Computed values

[r2SCAN+U] barium strontium manganese oxide BaSrMnO4 (I4mm, tetragonal): constant-volume heat capacity at 50 K = 23.1 J/(mol K), constant-volume heat capacity at 100 K = 65.8 J/(mol K), constant-volume heat capacity at 200 K = 120.4 J/(mol K), constant-volume heat capacity at 298 K = 144.9 J/(mol K), constant-volume heat capacity at 600 K = 165.9 J/(mol K), constant-volume heat capacity at 1000 K = 171.5 J/(mol K)
[r²SCAN] Ba2SrSi6O12N2 (P-3, trigonal): constant-volume heat capacity at 50 K = 69 J/(mol K), constant-volume heat capacity at 100 K = 161 J/(mol K), constant-volume heat capacity at 200 K = 292 J/(mol K), constant-volume heat capacity at 298 K = 375 J/(mol K), constant-volume heat capacity at 600 K = 497 J/(mol K), constant-volume heat capacity at 1000 K = 543 J/(mol K)
[r²SCAN] copper chromium hafnium sulfide CuCrHfS4 (Cm, monoclinic): constant-volume heat capacity at 50 K = 38.5 J/(mol K), constant-volume heat capacity at 100 K = 88.2 J/(mol K), constant-volume heat capacity at 200 K = 140.0 J/(mol K), constant-volume heat capacity at 298 K = 157.5 J/(mol K), constant-volume heat capacity at 600 K = 170.1 J/(mol K), constant-volume heat capacity at 1000 K = 172.9 J/(mol K)
[r2SCAN+U] Ca2MoO4 (Pbca): constant-volume heat capacity at 50 K = 16.1 J/(mol K), constant-volume heat capacity at 100 K = 56.0 J/(mol K), constant-volume heat capacity at 200 K = 112.7 J/(mol K), constant-volume heat capacity at 298 K = 139.3 J/(mol K), constant-volume heat capacity at 600 K = 164.5 J/(mol K), constant-volume heat capacity at 1000 K = 170.8 J/(mol K)
[r2SCAN+rVV10] Ag2HgSnTe2S2 (C2, monoclinic): constant-volume heat capacity at 50 K = 97.6 J/(mol K), constant-volume heat capacity at 100 K = 147.2 J/(mol K), constant-volume heat capacity at 200 K = 181.6 J/(mol K), constant-volume heat capacity at 298 K = 190.4 J/(mol K), constant-volume heat capacity at 600 K = 197.6 J/(mol K), constant-volume heat capacity at 1000 K = 198.4 J/(mol K)
[r²SCAN] sulphohalite (Na6(SO4)2ClF): constant-volume heat capacity at 50 K = 72 J/(mol K), constant-volume heat capacity at 100 K = 184 J/(mol K), constant-volume heat capacity at 200 K = 286 J/(mol K), constant-volume heat capacity at 298 K = 337 J/(mol K), constant-volume heat capacity at 600 K = 405 J/(mol K), constant-volume heat capacity at 1000 K = 430 J/(mol K)
[r2SCAN+U] zinc indium vanadium oxide ZnIn2VO6 (P1, triclinic): constant-volume heat capacity at 50 K = 30 J/(mol K), constant-volume heat capacity at 100 K = 80 J/(mol K), constant-volume heat capacity at 200 K = 155 J/(mol K), constant-volume heat capacity at 298 K = 194 J/(mol K), constant-volume heat capacity at 600 K = 233 J/(mol K), constant-volume heat capacity at 1000 K = 243 J/(mol K)
[r²SCAN] Cu7Ag intermetallic (Fm-3m, cubic): constant-volume heat capacity at 50 K = 56.0 J/(mol K), constant-volume heat capacity at 100 K = 132.0 J/(mol K), constant-volume heat capacity at 200 K = 178.4 J/(mol K), constant-volume heat capacity at 298 K = 189.6 J/(mol K), constant-volume heat capacity at 600 K = 196.8 J/(mol K), constant-volume heat capacity at 1000 K = 198.4 J/(mol K)
[r2SCAN+U] CaV(CO3)2 (R-3, rhombohedral): constant-volume heat capacity at 50 K = 21 J/(mol K), constant-volume heat capacity at 100 K = 68 J/(mol K), constant-volume heat capacity at 200 K = 124 J/(mol K), constant-volume heat capacity at 298 K = 155 J/(mol K), constant-volume heat capacity at 600 K = 206 J/(mol K), constant-volume heat capacity at 1000 K = 230 J/(mol K)
[r2SCAN+U] NiGa2GeO6 (C2/c, monoclinic): constant-volume heat capacity at 50 K = 17 J/(mol K), constant-volume heat capacity at 100 K = 63 J/(mol K), constant-volume heat capacity at 200 K = 137 J/(mol K), constant-volume heat capacity at 298 K = 181 J/(mol K), constant-volume heat capacity at 600 K = 227 J/(mol K), constant-volume heat capacity at 1000 K = 241 J/(mol K)
[r²SCAN] sodium beryllium sulfide Na6BeS4 (P6_3mc, hexagonal): constant-volume heat capacity at 50 K = 55 J/(mol K), constant-volume heat capacity at 100 K = 150 J/(mol K), constant-volume heat capacity at 200 K = 227 J/(mol K), constant-volume heat capacity at 298 K = 250 J/(mol K), constant-volume heat capacity at 600 K = 268 J/(mol K), constant-volume heat capacity at 1000 K = 272 J/(mol K)
[r²SCAN] Tb2Pd2Pb intermetallic (P4/mbm, tetragonal): constant-volume heat capacity at 50 K = 74.0 J/(mol K), constant-volume heat capacity at 100 K = 107.5 J/(mol K), constant-volume heat capacity at 200 K = 120.0 J/(mol K), constant-volume heat capacity at 298 K = 122.5 J/(mol K), constant-volume heat capacity at 600 K = 124.0 J/(mol K), constant-volume heat capacity at 1000 K = 124.5 J/(mol K)
[r2SCAN+U] TmCrO3 (Pnma): constant-volume heat capacity at 50 K = 13.0 J/(mol K), constant-volume heat capacity at 100 K = 34.5 J/(mol K), constant-volume heat capacity at 200 K = 72.5 J/(mol K), constant-volume heat capacity at 298 K = 94.0 J/(mol K), constant-volume heat capacity at 600 K = 115.5 J/(mol K), constant-volume heat capacity at 1000 K = 121.0 J/(mol K)
[r2SCAN+rVV10] BaSrTe2 (R-3m): constant-volume heat capacity at 50 K = 59.2 J/(mol K), constant-volume heat capacity at 100 K = 86.4 J/(mol K), constant-volume heat capacity at 200 K = 96.0 J/(mol K), constant-volume heat capacity at 298 K = 98.0 J/(mol K), constant-volume heat capacity at 600 K = 99.2 J/(mol K), constant-volume heat capacity at 1000 K = 99.6 J/(mol K)
[r²SCAN] AgBSe2 (I-42d, tetragonal): constant-volume heat capacity at 50 K = 31.6 J/(mol K), constant-volume heat capacity at 100 K = 55.2 J/(mol K), constant-volume heat capacity at 200 K = 76.8 J/(mol K), constant-volume heat capacity at 298 K = 86.8 J/(mol K), constant-volume heat capacity at 600 K = 96.0 J/(mol K), constant-volume heat capacity at 1000 K = 98.4 J/(mol K)
[r²SCAN] K3ScSi2O7 (P6_3/mmc, hexagonal): constant-volume heat capacity at 50 K = 43 J/(mol K), constant-volume heat capacity at 100 K = 114 J/(mol K), constant-volume heat capacity at 200 K = 196 J/(mol K), constant-volume heat capacity at 298 K = 239 J/(mol K), constant-volume heat capacity at 600 K = 292 J/(mol K), constant-volume heat capacity at 1000 K = 312 J/(mol K)
[r²SCAN] double perovskite Ba2ScNbO6: constant-volume heat capacity at 50 K = 39 J/(mol K), constant-volume heat capacity at 100 K = 98 J/(mol K), constant-volume heat capacity at 200 K = 171 J/(mol K), constant-volume heat capacity at 298 K = 205 J/(mol K), constant-volume heat capacity at 600 K = 236 J/(mol K), constant-volume heat capacity at 1000 K = 244 J/(mol K)
[r²SCAN] rubidium lanthanum niobium oxide RbLa2NbO6 (C2/m, monoclinic): constant-volume heat capacity at 50 K = 45 J/(mol K), constant-volume heat capacity at 100 K = 103 J/(mol K), constant-volume heat capacity at 200 K = 172 J/(mol K), constant-volume heat capacity at 298 K = 204 J/(mol K), constant-volume heat capacity at 600 K = 236 J/(mol K), constant-volume heat capacity at 1000 K = 244 J/(mol K)
[r2SCAN+rVV10] zirconium sulfide ZrS2 (R-3m, rhombohedral): constant-volume heat capacity at 50 K = 13.8 J/(mol K), constant-volume heat capacity at 100 K = 36.3 J/(mol K), constant-volume heat capacity at 200 K = 60.0 J/(mol K), constant-volume heat capacity at 298 K = 67.5 J/(mol K), constant-volume heat capacity at 600 K = 72.9 J/(mol K), constant-volume heat capacity at 1000 K = 74.1 J/(mol K); vs experimental value: ZrS2 (P-3m1): heat capacity = 68.8 J/(mol K) (298 K)
[r2SCAN+U] calcium bismuth chromium oxide Ca2BiCrO6 (Cmc2_1, orthorhombic): constant-volume heat capacity at 50 K = 37 J/(mol K), constant-volume heat capacity at 100 K = 93 J/(mol K), constant-volume heat capacity at 200 K = 163 J/(mol K), constant-volume heat capacity at 298 K = 197 J/(mol K), constant-volume heat capacity at 600 K = 232 J/(mol K), constant-volume heat capacity at 1000 K = 243 J/(mol K)
[r²SCAN] Pb(N3)Cl (P2_1/m, monoclinic): constant-volume heat capacity at 50 K = 36.5 J/(mol K), constant-volume heat capacity at 100 K = 66.0 J/(mol K), constant-volume heat capacity at 200 K = 87.0 J/(mol K), constant-volume heat capacity at 298 K = 96.0 J/(mol K), constant-volume heat capacity at 600 K = 109.0 J/(mol K), constant-volume heat capacity at 1000 K = 116.5 J/(mol K)
[r²SCAN] CsGdP4O12 (P2_1/c, monoclinic): constant-volume heat capacity at 50 K = 59 J/(mol K), constant-volume heat capacity at 100 K = 130 J/(mol K), constant-volume heat capacity at 200 K = 227 J/(mol K), constant-volume heat capacity at 298 K = 288 J/(mol K), constant-volume heat capacity at 600 K = 383 J/(mol K), constant-volume heat capacity at 1000 K = 421 J/(mol K)
[r²SCAN] CsIOF4 (Pnma, orthorhombic): constant-volume heat capacity at 50 K = 64.4 J/(mol K), constant-volume heat capacity at 100 K = 97.3 J/(mol K), constant-volume heat capacity at 200 K = 133.0 J/(mol K), constant-volume heat capacity at 298 K = 149.8 J/(mol K), constant-volume heat capacity at 600 K = 166.6 J/(mol K), constant-volume heat capacity at 1000 K = 171.5 J/(mol K)
[r2SCAN+rVV10] bismuth indium telluride BiInTe (Pnma, orthorhombic): constant-volume heat capacity at 50 K = 42.9 J/(mol K), constant-volume heat capacity at 100 K = 62.7 J/(mol K), constant-volume heat capacity at 200 K = 71.4 J/(mol K), constant-volume heat capacity at 298 K = 73.2 J/(mol K), constant-volume heat capacity at 600 K = 74.4 J/(mol K), constant-volume heat capacity at 1000 K = 74.7 J/(mol K)
[r²SCAN] gold indium sulfide AuIn5S8 (F-43m, cubic): constant-volume heat capacity at 50 K = 105 J/(mol K), constant-volume heat capacity at 100 K = 204 J/(mol K), constant-volume heat capacity at 200 K = 295 J/(mol K), constant-volume heat capacity at 298 K = 322 J/(mol K), constant-volume heat capacity at 600 K = 342 J/(mol K), constant-volume heat capacity at 1000 K = 347 J/(mol K)
[r²SCAN] calcium ruthenium fluoride CaRuF6 (R-3, rhombohedral): constant-volume heat capacity at 50 K = 40.0 J/(mol K), constant-volume heat capacity at 100 K = 88.0 J/(mol K), constant-volume heat capacity at 200 K = 142.4 J/(mol K), constant-volume heat capacity at 298 K = 167.2 J/(mol K), constant-volume heat capacity at 600 K = 189.6 J/(mol K), constant-volume heat capacity at 1000 K = 196.0 J/(mol K)
[r²SCAN] La5Ru3Al2 intermetallic (I2_13, cubic): constant-volume heat capacity at 50 K = 122 J/(mol K), constant-volume heat capacity at 100 K = 191 J/(mol K), constant-volume heat capacity at 200 K = 230 J/(mol K), constant-volume heat capacity at 298 K = 240 J/(mol K), constant-volume heat capacity at 600 K = 247 J/(mol K), constant-volume heat capacity at 1000 K = 249 J/(mol K)
[r²SCAN] gallium hafnium nitride GaHf3N2 (P6_3/mmc, hexagonal): constant-volume heat capacity at 50 K = 34.2 J/(mol K), constant-volume heat capacity at 100 K = 73.8 J/(mol K), constant-volume heat capacity at 200 K = 109.8 J/(mol K), constant-volume heat capacity at 298 K = 126.6 J/(mol K), constant-volume heat capacity at 600 K = 142.8 J/(mol K), constant-volume heat capacity at 1000 K = 147.0 J/(mol K)
[r2SCAN+U] InV2O6 (P-1): constant-volume heat capacity at 50 K = 20.7 J/(mol K), constant-volume heat capacity at 100 K = 63.9 J/(mol K), constant-volume heat capacity at 200 K = 129.6 J/(mol K), constant-volume heat capacity at 298 K = 165.6 J/(mol K), constant-volume heat capacity at 600 K = 205.2 J/(mol K), constant-volume heat capacity at 1000 K = 216.9 J/(mol K)
[r²SCAN] chromium tin selenide Cr4SnSe8 (F-43m, cubic): constant-volume heat capacity at 50 K = 92 J/(mol K), constant-volume heat capacity at 100 K = 203 J/(mol K), constant-volume heat capacity at 200 K = 283 J/(mol K), constant-volume heat capacity at 298 K = 304 J/(mol K), constant-volume heat capacity at 600 K = 320 J/(mol K), constant-volume heat capacity at 1000 K = 322 J/(mol K)
[r²SCAN] RuAsO4 (I41md): constant-volume heat capacity at 50 K = 7.8 J/(mol K), constant-volume heat capacity at 100 K = 33.6 J/(mol K), constant-volume heat capacity at 200 K = 81.0 J/(mol K), constant-volume heat capacity at 298 K = 108.0 J/(mol K), constant-volume heat capacity at 600 K = 136.8 J/(mol K), constant-volume heat capacity at 1000 K = 144.6 J/(mol K)
[r2SCAN+U] calcium yttrium molybdenum oxide CaYMo2O8 (I-4, tetragonal): constant-volume heat capacity at 50 K = 36 J/(mol K), constant-volume heat capacity at 100 K = 102 J/(mol K), constant-volume heat capacity at 200 K = 184 J/(mol K), constant-volume heat capacity at 298 K = 227 J/(mol K), constant-volume heat capacity at 600 K = 275 J/(mol K), constant-volume heat capacity at 1000 K = 290 J/(mol K)